Calculated properties

- Pt₃SSe₅ in R3, No. 146, two-dimensional (2D) nanosheet, 1-layer: PBE+D3(BJ) cleavage energy 0.62 J/m^2
- Bi₃Se₄ in R-3m, No. 166, two-dimensional (2D) nanosheet, 1-layer: LDA cleavage energy 0.28 J/m^2
- ordered Hf₀.₅Zr₀.₅Se₂ in P2/c, No. 13, two-dimensional (2D) nanosheet, 1-layer: r²SCAN+D3(BJ) cleavage energy 0.34 J/m^2
- ordered Hf₀.₅Zr₀.₅SSe in Cm, No. 8, two-dimensional (2D) nanosheet, 2-layer: SevenNet-l3i5+D3(BJ) (machine-learned potential) cleavage energy 0.44 J/m^2
- ordered AlTe₀.₅Se₀.₅ in R3m, No. 160, two-dimensional (2D) nanosheet, 4-layer: SevenNet-l3i5+D3(BJ) (machine-learned potential) cleavage energy 0.24 J/m^2
- β-indium(II) selenide, two-dimensional (2D) nanosheet, 1-layer: PET-OMAD-S+D3(BJ) (machine-learned potential) cleavage energy 0.49 J/m^2
- CdCl2 in R-3m, sheet, 2 layers: r²SCAN+D4 cleavage energy 0.16 J/m^2
- Hf₂Se₆Zr in R-3, No. 148, two-dimensional (2D) nanosheet, 1-layer: r²SCAN+D3(BJ)-ATM cleavage energy 0.27 J/m^2
- MgPb3I8 in P2/m, sheet, 2 layers: PBE+D3(BJ) cleavage energy 0.20 J/m^2
- ordered CdI₁.₅Cl₀.₅ in R-3m, No. 166, two-dimensional (2D) nanosheet, 2-layer: SevenNet-l3i5+D3(BJ) (machine-learned potential) cleavage energy 0.20 J/m^2
- SSeSn in P1, No. 1, two-dimensional (2D) nanosheet, 1-layer: PBE+D3(BJ) cleavage energy 0.34 J/m^2
- ordered In₀.₅Ga₀.₅Se in P3m1, No. 156, two-dimensional (2D) nanosheet, 2-layer: MACE-MPA-0+D3(BJ) (machine-learned potential) cleavage energy 0.32 J/m^2
- ordered Ta₀.₅Nb₀.₅S₀.₂₅Se₁.₇₅ in Cm, No. 8, two-dimensional (2D) nanosheet, 2-layer: PBE+D3(BJ) cleavage energy 0.58 J/m^2
- AgBiClP in R3m, No. 160, two-dimensional (2D) nanosheet, 3-layer: r²SCAN+D3(BJ) cleavage energy 1.33 J/m^2
- O1-NiO2 in P-3m1, sheet, 3 layers: vdW-DF cleavage energy 0.42 J/m^2
- PbS₂Sn in P2₁/m, No. 11, two-dimensional (2D) nanosheet, 1-layer: rev-vdW-DF2 cleavage energy 0.48 J/m^2